Compound, Space group, System, Theory, Remark, Result
PdRh2, "Immm, no. 71", -, MACE-MPA-0 (machine-learned potential), -, lowest optical phonon at the zone centre (negative if imaginary) 124.0 cm⁻¹
B3 BeS, -, -2% uniaxial deformation along [110], PBEsol, -, lowest optical phonon at the zone centre (negative if imaginary) 577.2 cm⁻¹; mean lattice thermal conductivity at 300 K 189.8 W/(m K); mean lattice thermal conductivity at 300 K with a single isotope of each element 211.5 W/(m K)
KTaO3, "Pm-3m, no. 221", shear strain of +3.6% between the [001] and [110] directions, r²SCAN, doubtful, lowest optical phonon at the zone centre (negative if imaginary) -60.83 cm⁻¹
Ti4Ta4SiGe3, Amm2, -, MACE-MPA-0 (machine-learned potential), -, lowest optical phonon at the zone centre (negative if imaginary) -51.21 cm⁻¹